Computed values

## strontium titanium oxide (Sr2Ti3O8) (C2/m, #12), O-site N, crystallographic site 4i, (x, y, z) = (0.09, 0, 0.4)
r²SCAN with HSE06 band edges results
no. of unpaired e⁻ (charge +3): 0.00
no. of unpaired e⁻ (charge +2): 1
no. of unpaired e⁻ (charge +1): 0.00
no. of unpaired e⁻ (charge -1): 0.00

## yttrium tungsten oxide (Y2WO6) (P2_12_12_1, #19), W on the Y site, site at 0.02 0.1 0.47, multiplicity 4, Wyckoff letter a
r²SCAN with HSE06 band edges results
no. of unpaired e⁻ (charge +3): 0.00
no. of unpaired e⁻ (charge +2): 1
no. of unpaired e⁻ (charge +1): 0.00
no. of unpaired e⁻ (charge 0): 1
no. of unpaired e⁻ (charge -2): 1

## barium mercury selenide (BaHgSe2) (Pmc2_1, #26), Se self-interstitial
r²SCAN+rVV10 with HSE06 band edges results
remark: further charges may be stable
no. of unpaired e⁻ (charge +2): 0.00
no. of unpaired e⁻ (charge +1): 1
no. of unpaired e⁻ (charge 0): 0.00
no. of unpaired e⁻ (charge -2): 0.00

## scandium indium sulfide (Sc3InS6) (R3, #146), Sc-site Zr, site at 0 0 0.2, multiplicity 3, Wyckoff letter a
r²SCAN with HSE06 band edges results
no. of unpaired e⁻ (charge +1): 0.00
no. of unpaired e⁻ (charge 0): 1

## calcium bismuth gallium oxide (Ca2BiGaO6) (P2_1/c, #14), Bi on the Ga site
r²SCAN with HSE06 band edges results
remark: further charges may be stable
no. of unpaired e⁻ (charge +2): 0.00
no. of unpaired e⁻ (charge +1): 1
no. of unpaired e⁻ (charge 0): 0.00

## LaSeF (P6_3/mmc, #194), Se vacancy
r²SCAN with HSE06 band edges results
remark: further charges may be stable
no. of unpaired e⁻ (charge +2): 0.00
no. of unpaired e⁻ (charge +1): 1

## CuTiPSe5 (P-1, #2), Ti vacancy, crystallographic site 2i, (x, y, z) = (0.23, 0.5, 0.5)
r²SCAN+rVV10 with HSE06 band edges results
remark: further charges may be stable
no. of unpaired e⁻ (charge +1): 1
no. of unpaired e⁻ (charge 0): 0.00
no. of unpaired e⁻ (charge -2): 0.00
no. of unpaired e⁻ (charge -3): 1

## La3CuSiS7 (P6_3, #173), Cu-site vanadium
r²SCAN with HSE06 band edges results
remark: further charges may be stable
no. of unpaired e⁻ (charge +3): 1
no. of unpaired e⁻ (charge +2): 2
no. of unpaired e⁻ (charge +1): 3

## rubidium silver niobium sulfide (Rb2AgNbS4) (Fddd, #70), Ag-site Sr
r²SCAN+rVV10 with HSE06 band edges results
remark: further charges may be stable
no. of unpaired e⁻ (charge +1): 0.00
no. of unpaired e⁻ (charge 0): 1

## ε-GaSe, Se vacancy, 2g (0, 0, 0.35)
r²SCAN+rVV10 with HSE06 band edges results
no. of unpaired e⁻ (charge 0): 0.00
no. of unpaired e⁻ (charge -1): 1
no. of unpaired e⁻ (charge -2): 0.00

## barium hafnium oxide (Ba2HfO4) (I4/mmm, #139), O-site N, Wyckoff 4c, x = 0, y = 0.5, z = 0
r²SCAN with HSE06 band edges results
no. of unpaired e⁻ (charge 0): 1
no. of unpaired e⁻ (charge -1): 0.00

## strontium tungsten nitride (Sr3WN4) (Pmn2_1, #31), W on the Sr site, Wyckoff site 4b, x = 0.24, y = 0.33, z = 0.5
r²SCAN with HSE06 band edges results
no. of unpaired e⁻ (charge +4): 0.00
no. of unpaired e⁻ (charge +3): 1
no. of unpaired e⁻ (charge +2): 0.00
no. of unpaired e⁻ (charge +1): 1

## GaAl3N4 (Pmn21), interstitial Al
r²SCAN with HSE06 band edges results
remark: further charges may be stable
no. of unpaired e⁻ (charge +3): 0.00
no. of unpaired e⁻ (charge +1): 0.00
no. of unpaired e⁻ (charge 0): 1
no. of unpaired e⁻ (charge -1): 0.00

## delta-UO3, O vacancy
r²SCAN with HSE06 band edges results
remark: further charges may be stable; The perfect crystal gains by a distortion that a defect or a carrier set off in another calculation, so it is probably unstable at 0 K, and these numbers are for the undistorted form
no. of unpaired e⁻ (charge +2): 0.00
no. of unpaired e⁻ (charge +1): 1
no. of unpaired e⁻ (charge 0): 2

## rhombohedral GeTe, interstitial Co atom
r²SCAN+rVV10 with HSE06 band edges results
no. of unpaired e⁻ (charge +1): 2
no. of unpaired e⁻ (charge -1): 0.00

## Ca3Al3NbSi2O14 (P321, #150), O-site N, 6g (0.09, 0.23, 0.76)
r²SCAN with HSE06 band edges results
no. of unpaired e⁻ (charge +3): 0.00
no. of unpaired e⁻ (charge +2): 1
no. of unpaired e⁻ (charge +1): 0.00
no. of unpaired e⁻ (charge 0): 1
no. of unpaired e⁻ (charge -1): 0.00

## calcium bismuth vanadium oxide (CaBi6V4O20) (P-1, #2), vanadium-site Mo, crystallographic site 2i, (x, y, z) = (0.06, 0.27, 0.76)
r²SCAN with HSE06 band edges results
no. of unpaired e⁻ (charge +1): 0.00
no. of unpaired e⁻ (charge 0): 1
no. of unpaired e⁻ (charge -1): 0.00

## BaPd(SO4)2 (C2/m, #12), Ba-site K
r²SCAN with HSE06 band edges results
remark: further charges may be stable
no. of unpaired e⁻ (charge 0): 1
no. of unpaired e⁻ (charge -1): 0.00

## rutile TiO2 (P4_2/mnm, #136), Ti-site Rh
r²SCAN with HSE06 band edges results
remark: further charges may be stable
no. of unpaired e⁻ (charge +1): 2
no. of unpaired e⁻ (charge 0): 1
no. of unpaired e⁻ (charge -1): 0.00
no. of unpaired e⁻ (charge -2): 1

## monoclinic Y2O3, Y-site Ca, crystallographic site 4i, (x, y, z) = (0.19, 0, 0.14)
r²SCAN with HSE06 band edges results
no. of unpaired e⁻ (charge +1): 0.00
no. of unpaired e⁻ (charge 0): 1
no. of unpaired e⁻ (charge -1): 0.00

## magnesium cadmium selenide (MgCdSe2) (P3m1, #156), Se on the Cd site
r²SCAN+rVV10 with HSE06 band edges results
remark: further charges may be stable
no. of unpaired e⁻ (charge +2): 0.00
no. of unpaired e⁻ (charge +1): 1
no. of unpaired e⁻ (charge 0): 0.00
no. of unpaired e⁻ (charge -2): 0.00

## K2(OH)Br (P2_1/m, #11), K vacancy, 2e (0.2, 0.25, 0.38)
r²SCAN with HSE06 band edges results
remark: further charges may be stable
no. of unpaired e⁻ (charge 0): 1
no. of unpaired e⁻ (charge -1): 0.00

## calcium tin oxide (Ca6SnO8) (Fm-3m, #225), Ca-site Li
r²SCAN with HSE06 band edges results
no. of unpaired e⁻ (charge +2): 1
no. of unpaired e⁻ (charge +1): 0.00
no. of unpaired e⁻ (charge 0): 1
no. of unpaired e⁻ (charge -1): 0.00

## beta-Li3TaO4, Li on the Ta site
r²SCAN with HSE06 band edges results
no. of unpaired e⁻ (charge +3): 1
no. of unpaired e⁻ (charge +2): 0.00
no. of unpaired e⁻ (charge +1): 1
no. of unpaired e⁻ (charge 0): 0.00
no. of unpaired e⁻ (charge -1): 1
no. of unpaired e⁻ (charge -2): 0.00

## Y2Si2O7 (P2_1/m, #11), Y-site vanadium
r²SCAN with HSE06 band edges results
remark: further charges may be stable
no. of unpaired e⁻ (charge +2): 0.00
no. of unpaired e⁻ (charge +1): 1
no. of unpaired e⁻ (charge 0): 2
no. of unpaired e⁻ (charge -1): 3

## zinc tantalum nitride (Zn2TaN3) (Cmc2_1, #36), N self-interstitial
r²SCAN with HSE06 band edges results
no. of unpaired e⁻ (charge +2): 1
no. of unpaired e⁻ (charge +1): 0.00
no. of unpaired e⁻ (charge 0): 1
no. of unpaired e⁻ (charge -1): 0.00
no. of unpaired e⁻ (charge -3): 0.00

## titanium tin oxide (TiSn7O16) (Immm, #71), Sn-site Al, crystallographic site 4i, (x, y, z) = (0, 0, 0.25)
r²SCAN with HSE06 band edges results
no. of unpaired e⁻ (charge +1): 0.00
no. of unpaired e⁻ (charge 0): 1
no. of unpaired e⁻ (charge -1): 0.00

## titanium tin oxide (Ti3Sn7O20) (Cmmm, #65), Ti self-interstitial
r²SCAN with HSE06 band edges results
remark: further charges may be stable
no. of unpaired e⁻ (charge +4): 0.00
no. of unpaired e⁻ (charge +3): 1
no. of unpaired e⁻ (charge +2): 0.00

## alpha-Zn2V2O7, vanadium vacancy
r²SCAN with HSE06 band edges results
remark: further charges may be stable
no. of unpaired e⁻ (charge +1): 0.00
no. of unpaired e⁻ (charge 0): 1
no. of unpaired e⁻ (charge -1): 2
no. of unpaired e⁻ (charge -2): 1
no. of unpaired e⁻ (charge -3): 0.00
no. of unpaired e⁻ (charge -5): 0.00

## Te2SeO7 (Pmn21), interstitial Cu
r²SCAN+rVV10 with HSE06 band edges results
remark: further charges may be stable
no. of unpaired e⁻ (charge +2): 1
no. of unpaired e⁻ (charge 0): 1
no. of unpaired e⁻ (charge -1): 0.00

## Cu2InGaS4 (I-4), In on Cu's site, site 2c at 0 0.5 0.25
r²SCAN with HSE06 band edges results
no. of unpaired e⁻ (charge +2): 0.00
no. of unpaired e⁻ (charge +1): 1
no. of unpaired e⁻ (charge 0): 0.00

## SnGeTe2 (R3m, #160), Ge-site Ga
r²SCAN+rVV10 with HSE06 band edges results
no. of unpaired e⁻ (charge +1): 0.00
no. of unpaired e⁻ (charge 0): 1
no. of unpaired e⁻ (charge -1): 0.00